When BaFe2(SeO3)4 (space group P2/c) (at 300 K) is calculated with r2SCAN+U, the median MFP of heat-carrying phonons is 11 nm, the median phonon group velocity (heat-carrying modes) is 2.0 km s⁻¹ and the median lifetime of heat-carrying phonons is 5.2 ps.

We ran r²SCAN on BaB₄Se₇ (space group Pmn2₁, No. 31) (at a temperature of 300 K) and found that its median MFP of heat-carrying phonons is 32 nm, its median phonon group velocity (heat-carrying modes) is 2.2 km s⁻¹ and its median lifetime of heat-carrying phonons is 15 ps.

We ran r²SCAN on Ru2Ge3 (space group Pbcn) (at 600 K) and found that its median MFP of heat-carrying phonons is 10 nm, its median phonon group velocity (heat-carrying modes) is 2.9 km s⁻¹ and its median lifetime of heat-carrying phonons is 3.2 ps.

When Na₆CoS₄ (space group P6₃mc, No. 186) (at a temperature of 300 K) is calculated with r²SCAN, the median MFP of heat-carrying phonons is 17 nm, the median phonon group velocity (heat-carrying modes) is 2.5 km s⁻¹ and the median lifetime of heat-carrying phonons is 6.1 ps.

When Zr₃Ni₄Sb₂As₂ (space group I4̄2m, No. 121) (at a temperature of 300 K) is calculated with r²SCAN, the median MFP of heat-carrying phonons is 47 nm, the median phonon group velocity (heat-carrying modes) is 2.8 km s⁻¹ and the median lifetime of heat-carrying phonons is 14 ps.

When Y₃Au₃Sb₄ (space group I4̄3d, No. 220) (at a temperature of 600 K) is calculated with r²SCAN, the median MFP of heat-carrying phonons is 23 nm, the median phonon group velocity (heat-carrying modes) is 1.9 km s⁻¹ and the median lifetime of heat-carrying phonons is 12 ps.

When Ba₂ZrTiO₆ (space group Fm3̄m, No. 225) (at a temperature of 300 K) is calculated with r²SCAN, the median MFP of heat-carrying phonons is 6.1 nm, the median phonon group velocity (heat-carrying modes) is 3.4 km s⁻¹ and the median lifetime of heat-carrying phonons is 2.6 ps.

When Na4Al3Ge3O12Cl (space group P-43n) (at 600 K) is calculated with r²SCAN, the median MFP of heat-carrying phonons is 46 nm, the median phonon group velocity (heat-carrying modes) is 2.7 km s⁻¹ and the median lifetime of heat-carrying phonons is 11 ps.

We ran r2SCAN+rVV10 on I-copper tungsten sulfide (space group I4̄2m, No. 121) (at a temperature of 600 K) and found that its median MFP of heat-carrying phonons is 23 nm, its median phonon group velocity (heat-carrying modes) is 2.2 km s⁻¹ and its median lifetime of heat-carrying phonons is 9.4 ps.

When Sc2O3 (space group R-3c) (at 600 K) is calculated with r²SCAN, the median MFP of heat-carrying phonons is 19 nm, the median phonon group velocity (heat-carrying modes) is 4.5 km s⁻¹ and the median lifetime of heat-carrying phonons is 3.9 ps.

We ran r²SCAN on scandium zirconate (Sc₄Zr₃O₁₂) (space group P1̄, No. 2) (at a temperature of 600 K) and found that its median MFP of heat-carrying phonons is 14 nm, its median phonon group velocity (heat-carrying modes) is 4.4 km s⁻¹ and its median lifetime of heat-carrying phonons is 3.0 ps.

When copper chromium disulfide (CuCrS₂) (space group R3m, No. 160) (at a temperature of 300 K) is calculated with r²SCAN, the median MFP of heat-carrying phonons is 27 nm, the median phonon group velocity (heat-carrying modes) is 2.9 km s⁻¹ and the median lifetime of heat-carrying phonons is 7.2 ps.

We ran r²SCAN on Ca₂PtN₂ (space group I4/mmm, No. 139) (at a temperature of 600 K) and found that its median MFP of heat-carrying phonons is 26 nm, its median phonon group velocity (heat-carrying modes) is 2.5 km s⁻¹ and its median lifetime of heat-carrying phonons is 9.7 ps.

We ran r²SCAN on Li₂CuW₂O₈ (space group P1̄, No. 2) (at a temperature of 300 K) and found that its median MFP of heat-carrying phonons is 28 nm, its median phonon group velocity (heat-carrying modes) is 2.6 km s⁻¹ and its median lifetime of heat-carrying phonons is 10 ps.

We ran r2SCAN+rVV10 on ZrSeS (space group P3m1, No. 156) (at a temperature of 300 K) and found that its median MFP of heat-carrying phonons is 67 nm, its median phonon group velocity (heat-carrying modes) is 3.0 km s⁻¹ and its median lifetime of heat-carrying phonons is 21 ps.

When spinel magnesium gallate (at a temperature of 300 K) is calculated with r²SCAN, the median MFP of heat-carrying phonons is 150 nm, the median phonon group velocity (heat-carrying modes) is 4.4 km s⁻¹ and the median lifetime of heat-carrying phonons is 32 ps.

We ran r²SCAN on Zr₂Pt₂AlSb (space group I4̄2d, No. 122) (at a temperature of 600 K) and found that its median MFP of heat-carrying phonons is 48 nm, its median phonon group velocity (heat-carrying modes) is 2.5 km s⁻¹ and its median lifetime of heat-carrying phonons is 17 ps.

When Cs₃(B₁₂H₁₂)I (space group R3̄m, No. 166) (at a temperature of 300 K) is calculated with r²SCAN, the median MFP of heat-carrying phonons is 3.6 nm and the median phonon group velocity (heat-carrying modes) is 1.4 km s⁻¹.

When AgSeO4 (space group C2/c) (at 300 K) is calculated with r²SCAN, the median MFP of heat-carrying phonons is 19 nm, the median phonon group velocity (heat-carrying modes) is 2.0 km s⁻¹ and the median lifetime of heat-carrying phonons is 9.2 ps.

We ran r²SCAN on TmPS (space group Pnma, No. 62) (at a temperature of 600 K) and found that its median MFP of heat-carrying phonons is 13 nm, its median phonon group velocity (heat-carrying modes) is 2.4 km s⁻¹ and its median lifetime of heat-carrying phonons is 5.6 ps.

We ran r²SCAN on AuGeAs (space group C2, No. 5) (at a temperature of 300 K) and found that its median MFP of heat-carrying phonons is 180 nm, its median phonon group velocity (heat-carrying modes) is 1.9 km s⁻¹ and its median lifetime of heat-carrying phonons is 82 ps.

When CuMg2InSe4 (space group Cm) (at 300 K) is calculated with r2SCAN+rVV10, the median MFP of heat-carrying phonons is 61 nm, the median phonon group velocity (heat-carrying modes) is 1.8 km s⁻¹ and the median lifetime of heat-carrying phonons is 29 ps.

When Sr₃ZnON₂ (space group P4/mmm, No. 123) (at a temperature of 300 K) is calculated with r²SCAN, the median MFP of heat-carrying phonons is 24 nm, the median phonon group velocity (heat-carrying modes) is 2.6 km s⁻¹ and the median lifetime of heat-carrying phonons is 8.9 ps.

We ran r²SCAN on RbLuBeF₆ (space group P2₁/m, No. 11) (at a temperature of 600 K) and found that its median MFP of heat-carrying phonons is 9.9 nm, its median phonon group velocity (heat-carrying modes) is 2.3 km s⁻¹ and its median lifetime of heat-carrying phonons is 3.7 ps.

We ran r²SCAN on Na₄Al₃Ge₃O₁₂I (space group P4̄3n, No. 218) (at a temperature of 300 K) and found that its median MFP of heat-carrying phonons is 71 nm, its median phonon group velocity (heat-carrying modes) is 2.2 km s⁻¹ and its median lifetime of heat-carrying phonons is 19 ps.

When rhombohedral bismuth telluride (at a temperature of 300 K) is calculated with r2SCAN+rVV10, the median MFP of heat-carrying phonons is 24 nm, the median phonon group velocity (heat-carrying modes) is 1.2 km s⁻¹ and the median lifetime of heat-carrying phonons is 19 ps.

When BaGa₄O₇ (space group Pmn2₁, No. 31) (at a temperature of 300 K) is calculated with r²SCAN, the median MFP of heat-carrying phonons is 5.3 nm, the median phonon group velocity (heat-carrying modes) is 1.9 km s⁻¹ and the median lifetime of heat-carrying phonons is 3.3 ps.

When CdSiAsP (space group I2₁2₁2₁, No. 24) (at a temperature of 300 K) is calculated with r²SCAN, the median MFP of heat-carrying phonons is 310 nm, the median phonon group velocity (heat-carrying modes) is 2.5 km s⁻¹ and the median lifetime of heat-carrying phonons is 93 ps.

We ran r²SCAN on AgMg(CO3)2 (space group P-1) (at 300 K) and found that its median MFP of heat-carrying phonons is 23 nm, its median phonon group velocity (heat-carrying modes) is 2.9 km s⁻¹ and its median lifetime of heat-carrying phonons is 6.6 ps.

When trirutile Cr₂TeO₆ (at a temperature of 600 K) is calculated with r2SCAN+U, the median MFP of heat-carrying phonons is 49 nm, the median phonon group velocity (heat-carrying modes) is 4.2 km s⁻¹ and the median lifetime of heat-carrying phonons is 9.9 ps.

We ran r²SCAN on ZnCr₂Se₄ (space group Fd3̄m, No. 227) (at a temperature of 300 K) and found that its median MFP of heat-carrying phonons is 130 nm, its median phonon group velocity (heat-carrying modes) is 2.5 km s⁻¹ and its median lifetime of heat-carrying phonons is 39 ps.

We ran r2SCAN+rVV10 on Ba₃SbBO₃ (space group P6₃/mmc, No. 194) (at a temperature of 300 K) and found that its median MFP of heat-carrying phonons is 26 nm, its median phonon group velocity (heat-carrying modes) is 2.0 km s⁻¹ and its median lifetime of heat-carrying phonons is 11 ps.